HSE06 gives BaInGaS4 (I-4) a calculated band-gap energy of 3.38 eV.
r2SCAN predicts that Sr3CaRh (Ima2) has an electric field gradient V_zz at Ca of -2.04 ×10²¹ V/m², an electric field gradient asymmetry η at the calcium nucleus of 0.42, a modulus of the calcium nuclear quadrupole coupling e²Qq/h of 2.01 MHz, a highest nuclear quadrupole resonance frequency of calcium of 0.424 MHz, an electric field gradient V_zz at Rh of -5.42 ×10²¹ V/m² and an electric field gradient asymmetry η at the rhodium nucleus of 0.14.
r2SCAN predicts that rhombohedral ytterbium scandium oxide Yb3ScO6 (No. 148) has a magnitude of the Yb spin magnetic moment with spin-orbit coupling of 0.86 μ_B and a net spin moment with SOC of 2.75 μB per formula unit.
HSE06 gives the V_As defect in cubic ordered GaSb0.75As0.25 (No. 215) (remark: further charges may be stable) a (+1/-1) thermodynamic transition level above the valence band edge of 0.42 eV and a (+1/-1) thermodynamic transition level below the conduction band edge of 0.05 eV.
PBEsol predicts that rhombohedral CoPtCu5 intermetallic (No. 160) has a magnetization M of 0.22 μB/atom.
r2SCAN predicts that orthorhombic ordered Mg0.5Zn0.5O (No. 26) has an average linear CTE at 1000 K of 7.1 ppm/°C and an average linear CTE at 1300 K of 7.2 ppm/°C.
BSE on r2SCAN predicts that cubic trifluorosulfonium tetrafluoroborate (No. 198) has a S K-edge linear dichroism of 0.00 Mb and a BSE core-exciton binding energy of the first S K-edge peak of 7.6 eV.
PBEsol predicts that tetragonal Co5Pd intermetallic (No. 123) has a lattice parameter a of 2.538 angstrom, a c-axis length of 10.39 angstrom, a theoretical density of 9.951 g/cc, an average nearest-neighbour interatomic distance of 2.442 angstrom, a shortest Pd nearest-neighbour distance of 2.538 angstrom and a longest Pd–neighbour distance in the first coordination sphere of 2.627 angstrom.